- HgCuAgSiS₄ (space group I4̄): r²SCAN rate of change of the band gap with pressure 41.5 meV/GPa, calculated band gap volume deformation potential -2.97 eV, calculated slope of the minimum direct gap vs. ln(V/V0) -2.97 eV, bulk modulus (K) 71.7 GPa
- PtAgF₆ (space group C2/m): r²SCAN rate of change of the band gap with pressure 69.9 meV/GPa, calculated band gap volume deformation potential -1.91 eV, calculated slope of the minimum direct gap vs. ln(V/V0) -2.39 eV, logarithmic volume derivative of the magnetic moment 0.07, bulk modulus (K) 27.3 GPa